Simulation summary

## monoclinic VMoSi<sub>4</sub> (space group C2/m)
r2SCAN meta-GGA results
mean V-site bond distance (CN = 10): 2.567 Å